- TaRh6Pt5 (Cmmm): r²SCAN ρλ figure of merit along the worst transport axis 9.75 ×10⁻¹⁶ Ω m²
- GdRuCu (Imma): r²SCAN ρλ figure of merit along the worst transport axis 20.0 ×10⁻¹⁶ Ω m², current spin polarization 14 %
- La2IrSn8 (P4/mmm): r²SCAN ρλ figure of merit along the worst transport axis 38.6 ×10⁻¹⁶ Ω m²
- Ca4ZrPd5 (P4/mmm): r²SCAN ρλ figure of merit along the worst transport axis 38.9 ×10⁻¹⁶ Ω m²
- LaNiPdSnSb (P4/nmm): r²SCAN ρλ figure of merit along the worst transport axis 23.0 ×10⁻¹⁶ Ω m²
- Ir4PdAl5 (P4/mmm): r²SCAN ρλ figure of merit along the worst transport axis 26.3 ×10⁻¹⁶ Ω m²
- Zr3Co8Ga (P3m1): r²SCAN ρλ figure of merit along the worst transport axis 88.0 ×10⁻¹⁶ Ω m²
- Y2PdAu8 (Immm): r²SCAN ρλ figure of merit along the worst transport axis 16.7 ×10⁻¹⁶ Ω m²
- Sc8MgZr2 (C2/m): r²SCAN ρλ figure of merit along the worst transport axis 50.4 ×10⁻¹⁶ Ω m²
- Ba3PtSn3 (C2/m): r²SCAN ρλ figure of merit along the worst transport axis 88.1 ×10⁻¹⁶ Ω m²
- Ca2Cu3 (Immm): r²SCAN ρλ figure of merit along the worst transport axis 18.8 ×10⁻¹⁶ Ω m²
- Zr3TaPd12 (P4/mmm): r²SCAN ρλ figure of merit along the worst transport axis 47.5 ×10⁻¹⁶ Ω m², current spin polarization 6 %